Task: estimate the r2SCAN+rVV10 result for CNTa4 (#149).
Answer: net magnetisation 0.00 μB per formula unit

Q: What does r2SCAN meta-GGA give for MnWZr (#74)?
A: The net magnetisation is 0.00 μB per formula unit.

Task: estimate the r2SCAN meta-GGA result for LiPt (#194).
Answer: net magnetisation 0.00 μB per formula unit

Task: estimate the DFT (PBE) result for CCrNTi (#123) (remark: another spin order may be lower).
Answer: net magnetisation 1.48 μB per formula unit

Q: What does r2SCAN-L give for HfN4Ti3 (#221)?
A: The net magnetisation is 0.00 μB per formula unit.

Q: What does r2SCAN+U give for KNiO2 (#15)?
A: The net magnetisation is 0.00 μB per formula unit.

Task: estimate the DFT-LDA result for CoIr (#166) (remark: not the ground state).
Answer: net magnetisation 1.46 μB per formula unit

Task: estimate the DFT (PBEsol) result for NbCrP (P-62m).
Answer: net magnetisation 0.14 μB per formula unit

Q: What does r2SCANh give for HfO40Sn15Zn8 (#8)?
A: The net magnetisation is 0.00 μB per formula unit.

Task: estimate the HSE06 hybrid DFT result for K4O5U (#2).
Answer: net magnetisation 0.00 μB per formula unit

Q: What does r2SCAN meta-GGA give for GeU2 (#62)?
A: The net magnetisation is 0.00 μB per formula unit.

Task: estimate the r2SCAN meta-GGA result for Cu2LuO4 (#15).
Answer: net magnetisation 0.00 μB per formula unit